| crystal | space group | system | method | remark | result |
|---|---|---|---|---|---|
| alpha-quartz SiO2 | P3221 | interstitial potassium complexed with sulfur substituting for oxygen (K_i–S_O) | HSE06 | the host may rearrange around S_O–K_i(0); the host may rearrange around S_O–K_i(-1) | metastable (0/−) charge transition level above the VBM 5.41 eV; metastable (0/−) charge transition level below the CBM 2.38 eV |
| β-Si3N4 | - | oxygen substituting for nitrogen complexed with hafnium substituting for silicon (O_N–Hf_Si) | HSE06 | the host may rearrange around Hf_Si–O_N(-1) | metastable (0/−) charge transition level above the VBM 3.58 eV; metastable (0/−) charge transition level below the CBM 2.19 eV; metastable (−/2−) charge transition level above the VBM 5.21 eV; metastable (−/2−) charge transition level below the CBM 0.56 eV |
| monoclinic HfO2 | - | tantalum substituting for hafnium complexed with nitrogen substituting for oxygen (Ta_Hf–N_O) | HSE06 | - | metastable (+/0) charge transition level above the VBM 1.24 eV; metastable (+/0) charge transition level below the CBM 4.45 eV |
| monoclinic ZrO2 | - | calcium substituting for zirconium (Ca_Zr) | PBE0 | - | metastable (−/2−) charge transition level above the VBM 1.23 eV |